Simulation summary

formula & symmetry & functional & result \\
\hline
Ca3(BH4)3(BO3) & Cmc21 & DFT (r2SCAN) & maximum longitudinal piezoelectric coefficient e_33* 0.16 C m⁻²; maximum longitudinal piezoelectric strain coefficient 3.4 pC/N; largest piezoelectric shear constant d 7.4 pC/N; hydrostatic d coefficient magnitude 1.1 pC/N; maximum longitudinal piezoelectric voltage coefficient 47.1 mV m/N; maximum thickness-mode electromechanical coupling coefficient k_t² 0.5 % \\
ullmannite-type IrSbSe & P213, no. 198 & DFT (r2SCAN) & maximum longitudinal piezoelectric coefficient e_33* 0.10 C m⁻²; maximum longitudinal piezoelectric strain coefficient 0.7 pC/N; largest piezoelectric shear constant d 1.2 pC/N; hydrostatic d coefficient magnitude 0.0 pC/N; maximum longitudinal piezoelectric voltage coefficient 3.7 mV m/N; maximum thickness-mode electromechanical coupling coefficient k_t² 0.0 % \\
MgCdTe2 & I-42d, no. 122 & r2SCAN+rVV10 and r2SCAN & maximum longitudinal piezoelectric coefficient e_33* 0.14 C m⁻²; maximum longitudinal piezoelectric strain coefficient 3.7 pC/N; largest piezoelectric shear constant d 6.6 pC/N; hydrostatic d coefficient magnitude 0.0 pC/N; maximum longitudinal piezoelectric voltage coefficient 47.9 mV m/N; maximum thickness-mode electromechanical coupling coefficient k_t² 0.4 % \\
FeSi-type OsSi & - & DFT (r2SCAN) & maximum longitudinal piezoelectric coefficient e_33* 1.51 C m⁻²; maximum longitudinal piezoelectric strain coefficient 4.5 pC/N; largest piezoelectric shear constant d 7.9 pC/N; hydrostatic d coefficient magnitude 0.0 pC/N; maximum longitudinal piezoelectric voltage coefficient 15.0 mV m/N; maximum thickness-mode electromechanical coupling coefficient k_t² 1.7 % \\
ZnGeAsP & I212121, no. 24 & DFT (r2SCAN) & maximum longitudinal piezoelectric coefficient e_33* 0.11 C m⁻²; maximum longitudinal piezoelectric strain coefficient 0.9 pC/N; largest piezoelectric shear constant d 2.1 pC/N; hydrostatic d coefficient magnitude 0.0 pC/N; maximum longitudinal piezoelectric voltage coefficient 7.3 mV m/N; maximum thickness-mode electromechanical coupling coefficient k_t² 0.1 % \\
Ag3PS4 & Pmn21 & DFT (r2SCAN) & maximum longitudinal piezoelectric coefficient e_33* 0.79 C m⁻²; maximum effective transverse piezoelectric coefficient e_31,f 1.18 C m⁻² \\
Zn3In2Se6 & R3, no. 146 & r2SCAN+rVV10 and r2SCAN & maximum longitudinal piezoelectric coefficient e_33* 0.20 C m⁻²; maximum longitudinal piezoelectric strain coefficient 4.7 pC/N; largest piezoelectric shear constant d 8.7 pC/N; hydrostatic d coefficient magnitude 0.4 pC/N; maximum longitudinal piezoelectric voltage coefficient 51.9 mV m/N; maximum thickness-mode electromechanical coupling coefficient k_t² 0.6 % \\
Ba5Mo2O10 & Cc, no. 9 & r2SCAN+U and PBEsol+U & maximum longitudinal piezoelectric coefficient e_33* 1.01 C m⁻²; maximum longitudinal piezoelectric strain coefficient 11.9 pC/N; largest piezoelectric shear constant d 19.9 pC/N; hydrostatic d coefficient magnitude 5.1 pC/N; maximum longitudinal piezoelectric voltage coefficient 48.2 mV m/N; maximum thickness-mode electromechanical coupling coefficient k_t² 3.6 % \\
Al5Sb3Se3 & Pmm2, no. 25 & r2SCAN+rVV10 and r2SCAN & maximum longitudinal piezoelectric coefficient e_33* 0.17 C m⁻²; maximum longitudinal piezoelectric strain coefficient 2.7 pC/N; largest piezoelectric shear constant d 7.2 pC/N; hydrostatic d coefficient magnitude 0.7 pC/N; maximum longitudinal piezoelectric voltage coefficient 32.6 mV m/N; maximum thickness-mode electromechanical coupling coefficient k_t² 0.4 % \\
Cu3NbTe3Se & R3m, no. 160 & r2SCAN+rVV10 and r2SCAN & maximum longitudinal piezoelectric coefficient e_33* 0.18 C m⁻²; maximum longitudinal piezoelectric strain coefficient 3.3 pC/N; largest piezoelectric shear constant d 4.6 pC/N; hydrostatic d coefficient magnitude 1.6 pC/N; maximum longitudinal piezoelectric voltage coefficient 41.8 mV m/N; maximum thickness-mode electromechanical coupling coefficient k_t² 0.6 % \\
ScNbSi2O8 & I-4m2 & DFT (r2SCAN) & maximum longitudinal piezoelectric coefficient e_33* 0.61 C m⁻²; maximum longitudinal piezoelectric strain coefficient 2.6 pC/N; largest piezoelectric shear constant d 5.7 pC/N; hydrostatic d coefficient magnitude 0.0 pC/N; maximum longitudinal piezoelectric voltage coefficient 19.7 mV m/N; maximum thickness-mode electromechanical coupling coefficient k_t² 0.7 % \\
TaTeO5 & P1, no. 1 & DFT (r2SCAN) & maximum longitudinal piezoelectric coefficient e_33* 1.91 C m⁻²; maximum longitudinal piezoelectric strain coefficient 12.9 pC/N; largest piezoelectric shear constant d 17.7 pC/N; hydrostatic d coefficient magnitude 7.3 pC/N; maximum longitudinal piezoelectric voltage coefficient 53.1 mV m/N; maximum thickness-mode electromechanical coupling coefficient k_t² 6.2 % \\
Ba8Bi4O17 & P1, no. 1 & DFT (r2SCAN) & maximum longitudinal piezoelectric coefficient e_33* 0.45 C m⁻²; maximum longitudinal piezoelectric strain coefficient 5.8 pC/N; largest piezoelectric shear constant d 9.6 pC/N; hydrostatic d coefficient magnitude 2.9 pC/N; maximum longitudinal piezoelectric voltage coefficient 30.1 mV m/N; maximum thickness-mode electromechanical coupling coefficient k_t² 1.1 % \\
SrB2Se4 & Cc, no. 9 & DFT (r2SCAN) & maximum longitudinal piezoelectric coefficient e_33* 0.80 C m⁻²; maximum longitudinal piezoelectric strain coefficient 14.0 pC/N; largest piezoelectric shear constant d 32.3 pC/N; hydrostatic d coefficient magnitude 8.2 pC/N; maximum longitudinal piezoelectric voltage coefficient 156 mV m/N; maximum thickness-mode electromechanical coupling coefficient k_t² 6.7 % \\
GeO & Pca21 & r2SCAN+rVV10 and r2SCAN & maximum longitudinal piezoelectric coefficient e_33* 0.40 C m⁻²; maximum longitudinal piezoelectric strain coefficient 5.3 pC/N; largest piezoelectric shear constant d 9.2 pC/N; hydrostatic d coefficient magnitude 2.9 pC/N; maximum longitudinal piezoelectric voltage coefficient 52.1 mV m/N; maximum thickness-mode electromechanical coupling coefficient k_t² 2.0 % \\
CuMgMn3O8 & Cm, no. 8 & r2SCAN+U and HSE06 & maximum longitudinal piezoelectric coefficient e_33* 0.46 C m⁻²; maximum longitudinal piezoelectric strain coefficient 3.2 pC/N; largest piezoelectric shear constant d 5.7 pC/N; hydrostatic d coefficient magnitude 1.8 pC/N; maximum longitudinal piezoelectric voltage coefficient 29.9 mV m/N; maximum thickness-mode electromechanical coupling coefficient k_t² 1.0 % \\
K3BiO3 & I-43m, no. 217 & DFT (r2SCAN) & maximum longitudinal piezoelectric coefficient e_33* 0.01 C m⁻²; maximum longitudinal piezoelectric strain coefficient 0.4 pC/N; largest piezoelectric shear constant d 0.8 pC/N; hydrostatic d coefficient magnitude 0.0 pC/N; maximum longitudinal piezoelectric voltage coefficient 7.5 mV m/N; maximum thickness-mode electromechanical coupling coefficient k_t² 0.0 % \\
La2Hf2O7 & P21, no. 4 & DFT (r2SCAN) & maximum longitudinal piezoelectric coefficient e_33* 1.99 C m⁻²; hydrostatic d coefficient magnitude 6.5 pC/N; maximum longitudinal piezoelectric voltage coefficient 83.3 mV m/N \\
AgCuAl2S4 & I-42m, no. 121 & DFT (r2SCAN) & maximum longitudinal piezoelectric coefficient e_33* 0.13 C m⁻²; maximum longitudinal piezoelectric strain coefficient 1.7 pC/N; largest piezoelectric shear constant d 3.5 pC/N; hydrostatic d coefficient magnitude 0.0 pC/N; maximum longitudinal piezoelectric voltage coefficient 25.1 mV m/N; maximum thickness-mode electromechanical coupling coefficient k_t² 0.2 % \\
Al4CO4 & Cmc21, no. 36 & DFT (r2SCAN) & maximum longitudinal piezoelectric coefficient e_33* 0.44 C m⁻²; maximum longitudinal piezoelectric strain coefficient 2.2 pC/N; largest piezoelectric shear constant d 3.7 pC/N; hydrostatic d coefficient magnitude 1.0 pC/N; maximum longitudinal piezoelectric voltage coefficient 40.9 mV m/N; maximum thickness-mode electromechanical coupling coefficient k_t² 1.4 % \\
CdBeSe2 & Cm, no. 8 & DFT (r2SCAN) & maximum longitudinal piezoelectric coefficient e_33* 0.16 C m⁻²; maximum longitudinal piezoelectric strain coefficient 1.9 pC/N; largest piezoelectric shear constant d 3.2 pC/N; hydrostatic d coefficient magnitude 0.8 pC/N; maximum longitudinal piezoelectric voltage coefficient 22.6 mV m/N; maximum thickness-mode electromechanical coupling coefficient k_t² 0.3 % \\
NH4V(HPO3)2 & Cmc21, no. 36 & r2SCAN+U+rVV10 and HSE06 & maximum longitudinal piezoelectric coefficient e_33* 0.30 C m⁻²; maximum longitudinal piezoelectric strain coefficient 7.8 pC/N; largest piezoelectric shear constant d 15.0 pC/N; hydrostatic d coefficient magnitude 5.6 pC/N; maximum longitudinal piezoelectric voltage coefficient 149 mV m/N; maximum thickness-mode electromechanical coupling coefficient k_t² 3.6 % \\
stannite-type Ag2FeSnS4 & - & r2SCAN and PBEsol+U & maximum longitudinal piezoelectric coefficient e_33* 0.22 C m⁻²; maximum longitudinal piezoelectric strain coefficient 4.7 pC/N; largest piezoelectric shear constant d 8.8 pC/N; hydrostatic d coefficient magnitude 0.0 pC/N; maximum longitudinal piezoelectric voltage coefficient 47.4 mV m/N; maximum thickness-mode electromechanical coupling coefficient k_t² 0.5 % \\
GaAs3O9 & Cc, no. 9 & DFT (r2SCAN) & maximum longitudinal piezoelectric coefficient e_33* 0.21 C m⁻²; maximum longitudinal piezoelectric strain coefficient 2.6 pC/N; largest piezoelectric shear constant d 4.8 pC/N; hydrostatic d coefficient magnitude 1.0 pC/N; maximum longitudinal piezoelectric voltage coefficient 40.4 mV m/N; maximum thickness-mode electromechanical coupling coefficient k_t² 0.6 % \\
Bi2Te3 & R3m, no. 160 & r2SCAN+rVV10 and r2SCAN & maximum longitudinal piezoelectric coefficient e_33* 0.32 C m⁻²; maximum longitudinal piezoelectric strain coefficient 8.1 pC/N; largest piezoelectric shear constant d 16.0 pC/N; hydrostatic d coefficient magnitude 4.5 pC/N; maximum longitudinal piezoelectric voltage coefficient 28.8 mV m/N; maximum thickness-mode electromechanical coupling coefficient k_t² 0.6 % \\